Computed values

## tetragonal CaAu6Si2 [P4/mmm]
r2SCAN results
remark: metallic, and in good metals electrons carry most of the heat
Pugh's ratio B/G: 5.33
P-wave velocity VP: 3.39 km/s
transverse acoustic velocity: 1.31 km/s
average elastic wave velocity vm: 1.49 km/s
Debye temp.: 168 K
minimum phonon thermal conductivity: 0.48 W/m·K